copper dibromide (CuBr2) (C2/m, monoclinic); r2SCAN+rVV10; bandgap pressure coefficient αP: -82.6 meV/GPa; calculated volume deformation potential of the band gap aV: 1.35 eV; calculated volume deformation potential of the minimum direct band gap: 0.84 eV; slope of ln(magnetic moment) vs. ln(volume): 0.18; bulk modulus: 16.3 GPa
NaLi2BP2O8 (P-1, triclinic); r2SCAN; bandgap pressure coefficient αP: 81.7 meV/GPa; calculated volume deformation potential of the band gap aV: -5.28 eV; calculated volume deformation potential of the minimum direct band gap: -5.28 eV; bulk modulus: 64.6 GPa
Zn2MnSbO6 (P1, triclinic); r2SCAN+U; bandgap pressure coefficient αP: -10.4 meV/GPa; calculated volume deformation potential of the band gap aV: 1.76 eV; calculated volume deformation potential of the minimum direct band gap: 1.80 eV; slope of ln(magnetic moment) vs. ln(volume): 0.30; bulk modulus: 170 GPa
cobaltous chromate (CoCrO4) (Cmcm, orthorhombic); r2SCAN+U; bandgap pressure coefficient αP: -19.3 meV/GPa; calculated volume deformation potential of the band gap aV: 1.41 eV; calculated volume deformation potential of the minimum direct band gap: 1.42 eV; slope of ln(magnetic moment) vs. ln(volume): 0.08; bulk modulus: 73.1 GPa
C3H4KN7O (P21); r2SCAN+rVV10; bandgap pressure coefficient αP: -40.2 meV/GPa; calculated volume deformation potential of the band gap aV: 0.77 eV; calculated volume deformation potential of the minimum direct band gap: 0.57 eV; bulk modulus: 19.1 GPa
Na2BaSi4 (Ima2, orthorhombic); r2SCAN; bandgap pressure coefficient αP: -68.5 meV/GPa; calculated volume deformation potential of the band gap aV: 1.96 eV; calculated volume deformation potential of the minimum direct band gap: 1.66 eV; bulk modulus: 28.6 GPa
C12H12CoN8O2 (P21/c, monoclinic); r2SCAN+rVV10; bandgap pressure coefficient αP: -29.3 meV/GPa; calculated volume deformation potential of the band gap aV: 0.67 eV; calculated volume deformation potential of the minimum direct band gap: 0.44 eV; slope of ln(magnetic moment) vs. ln(volume): -0.02; bulk modulus: 23.0 GPa
Ca2Cr2O7 (P-1, triclinic); r2SCAN+U; bandgap pressure coefficient αP: 9.7 meV/GPa; calculated volume deformation potential of the band gap aV: -0.74 eV; calculated volume deformation potential of the minimum direct band gap: 0.16 eV; slope of ln(magnetic moment) vs. ln(volume): 0.12; bulk modulus: 75.6 GPa
β-mercury diiodate; r2SCAN+rVV10; bandgap pressure coefficient αP: 10.5 meV/GPa; calculated volume deformation potential of the band gap aV: -0.50 eV; calculated volume deformation potential of the minimum direct band gap: -0.55 eV; bulk modulus: 47.2 GPa
KNdP4O12 (C2/c); r2SCAN (remark: 4f levels left out); bandgap pressure coefficient αP: 132 meV/GPa; calculated volume deformation potential of the band gap aV: -4.01 eV; calculated volume deformation potential of the minimum direct band gap: -4.01 eV; bulk modulus: 30.3 GPa
ScGa2AlS6 (C2/c); r2SCAN; bandgap pressure coefficient αP: -3.1 meV/GPa; calculated volume deformation potential of the band gap aV: 0.24 eV; calculated volume deformation potential of the minimum direct band gap: 0.26 eV; bulk modulus: 78.7 GPa
C2H7O2N3 (P-1, triclinic); r2SCAN+rVV10; bandgap pressure coefficient αP: -70.4 meV/GPa; calculated volume deformation potential of the band gap aV: 1.68 eV; calculated volume deformation potential of the minimum direct band gap: 1.80 eV; bulk modulus: 23.8 GPa
MnSn2I6 (P-31m, trigonal); r2SCAN+U+rVV10; bandgap pressure coefficient αP: -55.2 meV/GPa; calculated volume deformation potential of the band gap aV: 0.83 eV; calculated volume deformation potential of the minimum direct band gap: 0.83 eV; slope of ln(magnetic moment) vs. ln(volume): 0.01; bulk modulus: 15.1 GPa
CaBi2O4 (Imma); r2SCAN; bandgap pressure coefficient αP: 0.5 meV/GPa; calculated volume deformation potential of the band gap aV: -0.05 eV; calculated volume deformation potential of the minimum direct band gap: -0.14 eV; bulk modulus: 110 GPa
Ba4SnP4 (P42/nmc, tetragonal); r2SCAN+rVV10; bandgap pressure coefficient αP: -24.4 meV/GPa; calculated volume deformation potential of the band gap aV: 1.06 eV; calculated volume deformation potential of the minimum direct band gap: 1.04 eV; bulk modulus: 43.3 GPa
Tl2PdBrCl3 (Amm2); r2SCAN+rVV10; bandgap pressure coefficient αP: -233 meV/GPa; calculated volume deformation potential of the band gap aV: 4.49 eV; calculated volume deformation potential of the minimum direct band gap: 2.14 eV; bulk modulus: 19.3 GPa
Ti3TeCl7 (P3m1, trigonal); r2SCAN+U+rVV10; bandgap pressure coefficient αP: -35.4 meV/GPa; calculated volume deformation potential of the band gap aV: 0.47 eV; calculated volume deformation potential of the minimum direct band gap: 0.38 eV; slope of ln(magnetic moment) vs. ln(volume): 0.02; bulk modulus: 13.4 GPa
Ba3As2P (P-62m, hexagonal); r2SCAN+rVV10; bandgap pressure coefficient αP: 14.6 meV/GPa; calculated volume deformation potential of the band gap aV: -0.57 eV; calculated volume deformation potential of the minimum direct band gap: 0.64 eV; bulk modulus: 39.2 GPa
C18H15AgN4O4 (P-1, triclinic); r2SCAN+rVV10; bandgap pressure coefficient αP: -281 meV/GPa; calculated volume deformation potential of the band gap aV: 3.37 eV; calculated volume deformation potential of the minimum direct band gap: 3.12 eV; bulk modulus: 12.0 GPa
C12H16Cu3N16O2 (C2/m, monoclinic); r2SCAN+rVV10; bandgap pressure coefficient αP: 103 meV/GPa; calculated volume deformation potential of the band gap aV: -3.09 eV; calculated volume deformation potential of the minimum direct band gap: -3.04 eV; bulk modulus: 30.0 GPa
Sr2Pb2CuFeO6 (Pmc21, orthorhombic); r2SCAN+U; bandgap pressure coefficient αP: -68.1 meV/GPa; calculated volume deformation potential of the band gap aV: 5.19 eV; calculated volume deformation potential of the minimum direct band gap: 3.53 eV; slope of ln(magnetic moment) vs. ln(volume): 0.14; bulk modulus: 76.2 GPa
CdSO4·H2O (P21/c, monoclinic); r2SCAN; bandgap pressure coefficient αP: 94.6 meV/GPa; calculated volume deformation potential of the band gap aV: -3.40 eV; calculated volume deformation potential of the minimum direct band gap: -3.40 eV; bulk modulus: 36.0 GPa
BaYAuTe2S (Cmcm, orthorhombic); r2SCAN+rVV10; bandgap pressure coefficient αP: -52.0 meV/GPa; calculated volume deformation potential of the band gap aV: 2.61 eV; calculated volume deformation potential of the minimum direct band gap: 1.42 eV; bulk modulus: 50.1 GPa
ZnRhF5 (C2/c, monoclinic); r2SCAN; bandgap pressure coefficient αP: 24.0 meV/GPa; calculated volume deformation potential of the band gap aV: -1.66 eV; calculated volume deformation potential of the minimum direct band gap: -1.66 eV; bulk modulus: 69.0 GPa
C2H16N2Na4O16P4Zn (P-1, triclinic); r2SCAN+rVV10; bandgap pressure coefficient αP: 120 meV/GPa; calculated volume deformation potential of the band gap aV: -5.64 eV; calculated volume deformation potential of the minimum direct band gap: -5.64 eV; bulk modulus: 46.9 GPa
vanadinite (Pb5V3O12Cl); r2SCAN; bandgap pressure coefficient αP: -61.7 meV/GPa; calculated volume deformation potential of the band gap aV: 3.04 eV; calculated volume deformation potential of the minimum direct band gap: 3.91 eV; bulk modulus: 49.2 GPa
Ni3OF5 (Pmn21, orthorhombic); r2SCAN+U; bandgap pressure coefficient αP: -36.0 meV/GPa; calculated volume deformation potential of the band gap aV: 4.34 eV; calculated volume deformation potential of the minimum direct band gap: 4.15 eV; slope of ln(magnetic moment) vs. ln(volume): 0.05; bulk modulus: 121 GPa
CaAu2F12 (P-4m2); r2SCAN+rVV10; bandgap pressure coefficient αP: -61.9 meV/GPa; calculated volume deformation potential of the band gap aV: 1.11 eV; calculated volume deformation potential of the minimum direct band gap: 1.11 eV; bulk modulus: 17.9 GPa
BaPdMoO6 (P312, trigonal); r2SCAN; bandgap pressure coefficient αP: 5.3 meV/GPa; calculated volume deformation potential of the band gap aV: -0.47 eV; calculated volume deformation potential of the minimum direct band gap: -0.50 eV; bulk modulus: 88.8 GPa
Bi3TaO7 (P-1); r2SCAN; bandgap pressure coefficient αP: -1.3 meV/GPa; calculated volume deformation potential of the band gap aV: 0.10 eV; bulk modulus: 78.1 GPa
GeOF2 (Pnna, orthorhombic); r2SCAN+rVV10; bandgap pressure coefficient αP: -204 meV/GPa; calculated volume deformation potential of the band gap aV: 1.82 eV; calculated volume deformation potential of the minimum direct band gap: 1.82 eV; bulk modulus: 8.9 GPa
Sr4PbPt4O11 (P-1, triclinic); r2SCAN; bandgap pressure coefficient αP: -11.2 meV/GPa; calculated volume deformation potential of the band gap aV: 1.05 eV; calculated volume deformation potential of the minimum direct band gap: 1.15 eV; bulk modulus: 94.5 GPa